DFT results

Ag2S3 (Fdd2, orthorhombic), Sn_S defect
functional: r2SCAN+rVV10, against HSE06's band edges
acceptor CTL w.r.t. VBM: 0.83 eV
depth ΔE of the deepest defect level from the closer of E_c and E_v: 0.83 eV
defect emission peak energy: 0.69 eV
classical capture barrier height in the configuration coordinate diagram: 0.63 eV